Calculated properties

orthorhombic GdNi2Ga [Pmma] was studied in PBEsol+DMFT at 600 K with a fixed double counting, where its relative DMFT spectral weight of the magnetic ions at the poorer gap edge (taken as 0 for no gap or a gap set by a wide band) equals 0.00 % and its electronic heat capacity coefficient by DMFT equals 4.96 mJ/(mol K²).
Within r2SCAN, MgPtZn4 [F-43m] is found to have an E above hull of 34 meV/atom, a cohesive energy Ec of 2.58 eV/atom, a N(EF) of 0.09 per eV per atom, an unenhanced Sommerfeld coefficient γ of 1.26 mJ/(mol K²), a density ρ of 9.34 g cm⁻³ and a ΔEf with SOC of -0.361 eV/atom.
Within r2SCAN+rVV10, tetragonal BaAg4Sb3 [P4/mmm] is found to have an E above hull of 51 meV/atom, a cohesive energy Ec of 3.22 eV/atom, a N(EF) of 0.30 per eV per atom, an unenhanced Sommerfeld coefficient γ of 5.60 mJ/(mol K²), a density ρ of 7.61 g cm⁻³ and a ΔEf with SOC of -0.313 eV/atom.
rhombohedral ScHf3Zr3N8 [R-3m] was studied in r2SCAN, where its E above hull equals 41 meV/atom, its cohesive energy Ec equals 7.15 eV/atom, its N(EF) equals 0.13 per eV per atom, its unenhanced Sommerfeld coefficient γ equals 4.5 mJ/(mol K²), its density ρ equals 8.73 g cm⁻³ and its ΔEf with SOC equals -1.913 eV/atom.
Within harmonic phonons (r2SCAN+U, with PBEsol+U's Born charges), alpha-Cu3V2O8 (element: O) is found to have a first phononic bandgap edge ratio f_upper/f_lower from r2SCAN+U (1 when there is no gap) of 1.04, a phonon zero-point energy EZP from r2SCAN with a Hubbard U correction of 70.6 meV/atom, a vibrational entropy at 298 K (r2SCAN+U) of 263 J/(mol K), a CV at 298 K (harmonic, r²SCAN+U) of 240 J/(mol K), a r2SCAN+U oxygen phonon band center of 444 1/cm and an average force constant of oxygen (r²SCAN+U) of 244 N/m.
tetragonal Ta2Sn [I4/mmm] was studied in PBEsol, where its wavenumber of the lowest-lying optical phonon at the Brillouin zone centre (negative if imaginary) equals 152.9 1/cm, its mean linear expansion coefficient α at 300 K equals 7.026 ×10⁻⁶ K⁻¹, its linear thermal expansion coefficient perpendicular to the c axis at 300 K equals 5.226 ×10⁻⁶ K⁻¹, its c-axis coefficient of thermal expansion (CTE) at 300 K equals 10.62 ×10⁻⁶ K⁻¹, its Grüneisen parameter at 300 K equals 1.740 and its heat capacity Cp at 300 K equals 73.80 J/(mol K).
hexagonal SrY5In3 [P63/mcm] was studied in r2SCAN, where its E above hull equals 40 meV/atom, its cohesive energy Ec equals 3.74 eV/atom, its N(EF) equals 0.44 per eV per atom, its unenhanced Sommerfeld coefficient γ equals 9.27 mJ/(mol K²) and its density ρ equals 5.49 g cm⁻³.
Within r2SCAN+rVV10, Co(C10H8N2)(C2O4) [C2] is found to have an isochoric heat capacity CV at T = 50 K of 57 J/(mol K), an isochoric heat capacity CV at T = 100 K of 113 J/(mol K), an isochoric heat capacity CV at T = 200 K of 197 J/(mol K), an isochoric heat capacity CV at T = 298 K of 270 J/(mol K), an isochoric heat capacity CV at T = 600 K of 437 J/(mol K) and an isochoric heat capacity CV at T = 1000 K of 543 J/(mol K).
tetragonal Rh2CoAl [P4/mmm] was studied in r2SCAN, where its E above hull equals 50 meV/atom, its cohesive energy Ec equals 5.35 eV/atom, its N(EF) equals 0.55 per eV per atom, its unenhanced Sommerfeld coefficient γ equals 5.16 mJ/(mol K²) and its density ρ equals 9.30 g cm⁻³.
Within r2SCAN, trigonal Ti6Pb2O [P-3m1] is found to have an E above hull of 0.0 meV/atom, a cohesive energy Ec of 4.83 eV/atom, a N(EF) of 0.77 per eV per atom, an unenhanced Sommerfeld coefficient γ of 16.29 mJ/(mol K²), a density ρ of 7.97 g cm⁻³ and a ΔEf with SOC of -0.768 eV/atom.
orthorhombic Ti2Cu3 [Cmcm] (+4.5% shear strain between [001] and [100]) was studied in PBEsol+DMFT, where its Sommerfeld parameter γ equals 29.070 mJ/(mol K²).
Zr4Ti4Si3Ge [I4mm] was studied in PBEsol+DMFT, where its Sommerfeld parameter γ equals 33.13 mJ/(mol K²).
tetragonal Zn2GeSe4 [I-42m] was studied in r2SCAN, where its phonon contribution to the entropy (T = 50 K) equals 34.3 J/(mol K), its phonon contribution to the entropy (T = 100 K) equals 94.5 J/(mol K), its phonon contribution to the entropy (T = 200 K) equals 189.7 J/(mol K), its phonon contribution to the entropy (T = 298 K) equals 253.4 J/(mol K), its phonon contribution to the entropy (T = 600 K) equals 371.7 J/(mol K) and its phonon contribution to the entropy (T = 1000 K) equals 459.9 J/(mol K).
Within r2SCAN, orthorhombic Sc8InAl2 [Immm] is found to have an E above hull of 80 meV/atom, a cohesive energy Ec of 4.07 eV/atom, a N(EF) of 0.71 per eV per atom, an unenhanced Sommerfeld coefficient γ of 18.4 mJ/(mol K²) and a density ρ of 3.51 g cm⁻³.
rhombohedral Pu7AsCl12 [R-3] was studied in r2SCAN+U, where its E above hull equals 36 meV/atom, its N(EF) equals 0.37 per eV per atom, its unenhanced Sommerfeld coefficient γ equals 17.2 mJ/(mol K²), its density ρ equals 5.51 g cm⁻³ and its Fermi-level DOS including spin-orbit effects equals 0.73 per eV per atom.
Within r2SCAN, orthorhombic Y2Ag2Sn3 [Cmcm] is found to have an E above hull of 65 meV/atom, a cohesive energy Ec of 3.90 eV/atom, a N(EF) of 0.27 per eV per atom, an unenhanced Sommerfeld coefficient γ of 4.41 mJ/(mol K²), a density ρ of 7.36 g cm⁻³ and a ΔEf with SOC of -0.507 eV/atom.